* monoclinic In2STeSe [Cc, #9]: r²SCAN highest zone-centre vibration of the computed cell 337.1 cm⁻¹, energy of mixing from In2STe2 and In2SSe2 in the Imm2 structure 3.859 meV/atom
* Cu2O [Pn-3m], Zn on Cu's site next to interstitial H: HSE (remark: the host may rearrange around H_i(-1)) binding energy (positive if they attract) (Fermi level at the conduction band's bottom) 0.61 eV
* TiO<sub>2</sub>(110) [P4<sub>2</sub>/mnm]/cubic ZnTe(110): r2SCAN+rVV10 with HSE06 band edges valence offset (film less substrate) -2.96 eV, conduction offset (film less substrate) -1.62 eV
* BaGaF5 [P212121], interstitial Ga: HSE (remark: further charges may be stable) transition level above valence band (+3/+1) 4.77 eV, transition level below conduction band (+3/+1) 3.77 eV
* SnGeTe<sub>3</sub> [P-31m], sheet, 2-layer stack: rVV10 cleavage energy 0.45 J/m2
* CuPt-ordered Ga2PAs [R3m], at 1 GPa: r²SCAN volume 21.2 Å³/atom
* IrPtSi4 [I41/amd]: r²SCAN electrons per atom (filled shells, Ir 5d) 8.1, band centre from the Fermi level (filled shells, Ir 5d) -4.21 eV, electrons per atom (filled shells, Pt 5d) 8.9, band centre from the Fermi level (filled shells, Pt 5d) -5.25 eV, electrons per atom (filled shells, Si 3p) 2.7, band centre from the Fermi level (filled shells, Si 3p) -4.81 eV
* K5AmMo4O16 [P2/m]: r²SCAN nearest neighbours (Mo–O) 1.73 Å, nearest neighbours (Am–O) 2.32 Å, nearest neighbours (K–O) 2.59 Å
* Sc<sub>3</sub>Cs<sub>2</sub>O<sub>2</sub>N<sub>2</sub> [P2<sub>1</sub>/m], (001)-oriented surface: r2SCAN+rVV10 surface energy 0.08 J/m2
* CuSbS3 [R-3], at 300 K: r2SCAN+rVV10 median speed (heat carriers along the worst direction) 1.6 km/s, median lifetime (heat carriers along the worst direction) 50 ps
* NaKCsSb [P-3m1]: LDA formation energy -0.49 eV/atom
* CrCoCuF<sub>6</sub> [P-31c]: r2SCAN+U magnetisation 0.65 T
* C<sub>12</sub>H<sub>18</sub>MoN<sub>4</sub>O<sub>4</sub> [Cc]: r2SCAN+rVV10 energy above hull 192 meV/atom, cohesive energy 4.70 eV/atom, density 1.72 g/cm³
* Nb12RuAu3 [Pmmm]: r²SCAN reflectance (450 nm) 66 %, reflectance (550 nm) 66 %, reflectance (633 nm) 67 %, reflectance (650 nm) 67 %
* Ni<sub>5</sub>Ir [Cm], (010)-oriented surface, 3.8-Å-thick slab: GGA-PBEsol work function 4.69 eV
* HfCuScS<sub>4</sub> [Imma]: r²SCAN lowest optical phonon at the zone centre (negative if imaginary) 63.42 cm⁻¹, mean lattice thermal conductivity at 300 K 5.146 W/(m K), mean lattice thermal conductivity at 300 K with a single isotope of each element 5.163 W/(m K)